First-principles data

Q: What does r2SCAN meta-GGA give for Ti3Pd4Zn4 (Immm)?
A: The E above hull is 38 meV/atom, the cohesive energy is 3.81 eV atom⁻¹, the electronic DOS g(E_F) is 0.23 per eV per atom, the band value of the electronic specific heat coefficient is 6.1 mJ/(mol K²) and the crystal density is 8.49 g/cc.

Q: What does r2SCAN meta-GGA give for Y2TaPd9 (P4/mmm, No. 123)?
A: The E above hull is 0.0 meV/atom, the cohesive energy is 5.19 eV atom⁻¹, the electronic DOS g(E_F) is 0.13 per eV per atom, the band value of the electronic specific heat coefficient is 3.7 mJ/(mol K²), the crystal density is 11.07 g/cc and the DFT+SOC formation energy is -0.762 eV atom⁻¹.

Q: What does r2SCAN meta-GGA give for Ni4Cu5 (I4/mmm)?
A: The E above hull is 55 meV/atom, the cohesive energy is 4.18 eV atom⁻¹, the electronic DOS g(E_F) is 0.84 per eV per atom, the band value of the electronic specific heat coefficient is 17.82 mJ/(mol K²) and the crystal density is 9.31 g/cc.

Task: estimate the r2SCAN meta-GGA result for Mg3Ni8Sn (R3m, No. 160).
Answer: E above hull 39 meV/atom, cohesive energy 3.93 eV atom⁻¹, electronic DOS g(E_F) 0.91 per eV per atom, band value of the electronic specific heat coefficient 25.8 mJ/(mol K²), crystal density 7.05 g/cc and DFT+SOC formation energy -0.131 eV atom⁻¹

Q: What does r2SCAN meta-GGA give for ScMg2Pd3 (P4/mmm, No. 123)?
A: The E above hull is 3 meV/atom, the cohesive energy is 4.08 eV atom⁻¹, the electronic DOS g(E_F) is 0.46 per eV per atom, the band value of the electronic specific heat coefficient is 6.54 mJ/(mol K²) and the crystal density is 6.93 g/cc.

Q: What does r2SCAN meta-GGA give for Sc4Hf2Zr (Immm, No. 71)?
A: The E above hull is 54 meV/atom, the cohesive energy is 4.89 eV atom⁻¹, the electronic DOS g(E_F) is 0.82 per eV per atom, the band value of the electronic specific heat coefficient is 13.51 mJ/(mol K²), the crystal density is 6.29 g/cc and the DFT+SOC formation energy is 0.045 eV atom⁻¹.

Task: estimate the r2SCAN meta-GGA result for Sr2Pd6ZnAs (C2/m).
Answer: E above hull 101 meV/atom, cohesive energy 3.85 eV atom⁻¹, electronic DOS g(E_F) 0.32 per eV per atom, band value of the electronic specific heat coefficient 7.5 mJ/(mol K²) and crystal density 7.62 g/cc

Q: What does r2SCAN meta-GGA give for IrAuSn2 (P-3m1, No. 164)?
A: The E above hull is 4 meV/atom, the cohesive energy is 4.49 eV atom⁻¹, the electronic DOS g(E_F) is 0.38 per eV per atom, the band value of the electronic specific heat coefficient is 3.60 mJ/(mol K²), the crystal density is 12.41 g/cc and the DFT+SOC formation energy is -0.214 eV atom⁻¹.

Q: What does r2SCAN meta-GGA give for La5YMg6 (Cmmm, No. 65)?
A: The E above hull is 4 meV/atom, the cohesive energy is 2.96 eV atom⁻¹, the electronic DOS g(E_F) is 1.00 per eV per atom, the band value of the electronic specific heat coefficient is 28.3 mJ/(mol K²) and the crystal density is 4.16 g/cc.

Q: What does r2SCAN meta-GGA give for Fe3Pt12Ga (P4/mmm)?
A: The E above hull is 4 meV/atom, the cohesive energy is 5.65 eV atom⁻¹, the electronic DOS g(E_F) is 0.68 per eV per atom, the band value of the electronic specific heat coefficient is 25.6 mJ/(mol K²), the crystal density is 18.17 g/cc and the DFT+SOC formation energy is -0.316 eV atom⁻¹.

Task: estimate the r2SCAN meta-GGA result for La2MgIr4As3 (P-4m2, No. 115).
Answer: E above hull 83 meV/atom, cohesive energy 5.52 eV atom⁻¹, electronic DOS g(E_F) 0.34 per eV per atom, band value of the electronic specific heat coefficient 8.1 mJ/(mol K²), crystal density 11.46 g/cc and DFT+SOC formation energy -0.831 eV atom⁻¹

Q: What does r2SCAN+rVV10 give for C26H22N6S8 (P-1, No. 2)?
A: The E above hull is 279 meV/atom, the cohesive energy is 4.84 eV atom⁻¹, the electronic DOS g(E_F) is 0.05 per eV per atom, the band value of the electronic specific heat coefficient is 6.8 mJ/(mol K²) and the crystal density is 1.56 g/cc.